DFT results

We ran r2SCAN+rVV10 on BaSrBi (F-43m, no. 216) and found that its bare plasma frequency ωpl is 2.93 eV, its RMS Fermi velocity is 5.22 ×10⁵ m/s and its product of resistivity and mean free path is 30.6 ×10⁻¹⁶ Ω m².
We ran r2SCAN+rVV10 on FeIn31Sn16Se16 (P2, no. 3) and found that its shear modulus G is 17 GPa and its Young's modulus E is 44 GPa.
When As substituting for N (site 3 of 4) in Sc7AlN8 (P2/m) (1 in 16) is calculated with HSE06, the calculated widest band gap in the vicinity of the Fermi level is 0.554 eV and the calculated gap between the highest occupied and lowest unoccupied levels is 0.554 eV.
When W13Re12Ga4(3 1 0) (I-43m, no. 217) is calculated with r2SCAN, the work function Φ is 4.61 eV.
We ran r2SCAN on Sr2Ga2Ge3 (Cmcm, no. 63) and found that its spectral width of the hyperbolic regime is 0.00 eV and its ⟨ε2^inter⟩ (800–2500 nm) is 40.
When MnRuNiAl (F-43m) (+2.25% uniaxial strain along [001]) is calculated with r2SCAN, the min. optical phonon freq. at Γ (imag. as negative) is 199.6 cm-1.
We ran r2SCAN on trigonal AgC2N3 (P3121, no. 152) (uniaxially strained by +2% along [1-100]) and found that its strain energy Es is 0.161 meV atom⁻¹ and its uniaxial stress σ (positive in tension) is 0.176 GPa.
We ran strained cells' levels (r2SCAN, without spin-orbit coupling) on wurtz-stannite Ag2CdGeS4 (temperature: 900, bands: hse06, carriers: holes, doping: 19) and found that its deformation potential E_def of the valence band is 2.6 eV.
When Rb2UPuO6 (Fm-3m, no. 225) is calculated with r2SCAN, the cell volume per atom is 16.3 Å³ per atom.
When CuNbTe2(1 0 -2) (P21/m, no. 11) (outermost layer Te (out of CuTe), subsurface Cu (out of CuTe) and Nb) is calculated with r2SCAN, the work function Φ is 4.40 eV.
When S substituting for Cl (12-fold site) in Ba2SrCl6 (P-62m) (8.33% S) is calculated with DD-r2SCANH (remark: doubtful), the calculated widest band gap in the vicinity of the Fermi level is 3.757 eV.
When PbMnTeO6 (P312, no. 149) is calculated with HSE06, the max abs(m) in Mn atomic spheres is 2.65 Bohr magnetons.
We ran r2SCAN on SrRuO3(0 0 1) (I4/mcm, no. 140) (outermost layer RuO2, subsurface SrO and, on the other side, outermost layer SrO, subsurface RuO2) and found that its mean E_surf is 1.24 J m⁻² and its mean tensile surface stress averaged over in-plane directions is 2.1 N/m.
When Pd2Si (P-62m) is measured, the Debye temperature is 337 K (calorimetric, low-temperature specific heat). We ran HSE06+D3 on Pd2Si (P-62m, no. 189) and found that its Debye temp. is 362 K.
We ran r2SCAN on GdCo3B2 (P6/mmm) and found that its formation enthalpy is -0.37 eV per atom.
We ran r2SCAN+rVV10 on Cmcm CrB(111) on P63/mmc V2AlC(0001) and found that its work of separation per unit area is 5.94 J m⁻², its shortest interatomic distance across the interface is 2.07 Å and its ΔΦ (CrB relative to V2AlC) is 0.232 eV.
When C15 PrMg2(111) on hexagonal vanadium diboride (10-11) is calculated with r2SCAN+rVV10, the work of separation per unit area is 2.66 J m⁻², the shortest interatomic distance across the interface is 2.35 Å and the ΔΦ (PrMg2 relative to VB2) is -1.47 eV.
When neutral Mo on the Ti site (MoTi) (12-fold site) in Ti3WMo2B4 (Amm2, no. 38) (30-atom simulation cell, with respect to the elemental phases) is calculated with HSE06 (remark: doubtful: it includes the strain energy of another functional's geometry), the E_form is 0.57 eV.
When Sr2O(CN2) (R-3m, no. 166) is calculated with r2SCAN, the effective mass of electrons in the (001) plane is 0.65 m₀ and the me*[001] is 1.6 m₀.
When CuCd2GaTe4 (I-42m) is calculated with r2SCAN+rVV10, the mean vibrational wavenumber of the Cu sublattice is 117 cm-1, the mean vibrational wavenumber of the Cd sublattice is 99 cm-1, the mean vibrational wavenumber of the Ga sublattice is 157 cm-1 and the mean vibrational wavenumber of the Te sublattice is 113 cm-1.
When CsAsF6 (R-3) is calculated with r2SCAN, the static dielectric constant is 4.5.
We ran r2SCAN on an In-for-Si substitution (InSi) (next to 1 Si and 3 Sn) in ordered Si0.5Ge0.25Sn0.25 (R-3m, no. 166) (on 1 of 16 sublattice sites) and found that its density of states within about 0.4 eV of the Fermi energy is 0.085 states/eV per atom.
We ran r2SCAN+rVV10 with HSE06 band edges on an orthorhombic osmium diphosphide (101)/orthorhombic barium zinc oxysulfide (010) stack and found that its barrier height for holes going from OsP2 to BaZnOS is 1.59 eV and its barrier height for electrons going from BaZnOS to OsP2 is -0.41 eV.
We ran r2SCAN+U on CaV2O(PO4)2 (Pnma) and found that its electron effective mass m* is 40.00 m₀.
We ran r2SCAN with HSE06 band edges on a Cu-for-Ba substitution (CuBa) in rhombohedral BaTiO3 (under the most favorable growth conditions for the defect) and found that its defect formation energy with EF halfway between the VBM and CBM is 1.44 eV.
We ran r2SCAN on AgTaWMo (Cmm2, no. 35) and found that its cell volume per atom is 16.6 Å³ per atom.
We ran HSE06 on HfOS (I4/m, no. 87) (carriers: electrons) and found that its HSE06 conduction-band effective mass in the light-mass direction is 0.89 m₀, its HSE06 conduction-band effective mass in the heavy-mass direction is 1.28 m₀, its assured DOS mass md* for electrons from HSE06 is 1.73 m₀, its HSE06 Fermi surface complexity factor for electrons is 1.9, its assured Fermi surface complexity factor for electrons from HSE06 is 1.9 and its HSE06 minimum direct CB1–CB2 splitting near the CBM is 0.37 eV.
When ZrVP (P4/nmm, no. 129) is calculated with r2SCAN, the second-order elastic constant C11 is 234 GPa, the second-order elastic constant C12 is 207 GPa, the second-order elastic constant C13 is 106 GPa, the second-order elastic constant C33 is 336 GPa, the second-order elastic constant C44 is 113 GPa and the second-order elastic constant C66 is 176 GPa.
We ran r2SCAN+D3(BJ)-ATM on Cs2SeI6 (Fm-3m, no. 225) and found that its min. optical phonon freq. at Γ (imag. as negative) is 23.39 cm-1 and its birefringence Δn (ne − no) is 0.000.
When La2Ni4Ge3P (P-4m2, no. 115) is calculated with r2SCAN, the DOS at the Fermi level is 0.60 per eV per atom.
When NiRhCu2 (C2/m) is calculated with r2SCAN, the lightness (L*) is 84, the a* value is 0.00, the CIELAB yellow-blue coordinate b* is 3 and the C* (CIELAB color) is 3.
We ran r2SCAN on Co0.72B0.23Ta0.05 amorphous alloy (remark: a learned potential made the glass) and found that its harmonic lattice specific heat CV at 100 K is 0.201 J/g·K, its harmonic lattice specific heat CV at 150 K is 0.285 J/g·K, its harmonic lattice specific heat CV at 200 K is 0.337 J/g·K, its harmonic lattice specific heat CV at 250 K is 0.371 J/g·K, its harmonic lattice specific heat CV at 300 K is 0.393 J/g·K and its harmonic lattice specific heat CV at 400 K is 0.420 J/g·K.